DFT results

Ni2.167Zn0.833V2O8 in Cmce, random alloy by r²SCAN+U → mean absolute spin magnetic moment within Ni atomic spheres 1.68 Bohr magnetons
Gd2Ti0.5Ru1.5O7 in Fd-3m, random alloy by DFT (r2SCAN) → mean absolute spin magnetic moment within Gd atomic spheres 6.83 Bohr magnetons, mean absolute spin magnetic moment within Ru atomic spheres 1.17 Bohr magnetons
Lu₂RuSnO₇ in Fd-3m, No. 227, configurationally random alloy by DFT (r2SCAN) → mean absolute spin magnetic moment within Ru atomic spheres 1.21 Bohr magnetons
Sr₀.₈Ca₀.₂Ni₄O₈ in R-3m, No. 166, configurationally random alloy by r²SCAN+U → mean absolute spin magnetic moment within Ni atomic spheres 0.43 Bohr magnetons
Ge₀.₁₂₅V₀.₈₇₅O₂ in Pmma, No. 51, configurationally random alloy by r²SCAN+U (remark: The cell didn't keep the structure that is given, since the atoms of one kind of site moved 0.10 Å together, so its values are those of a distorted form) → mean absolute spin magnetic moment within V atomic spheres 0.83 Bohr magnetons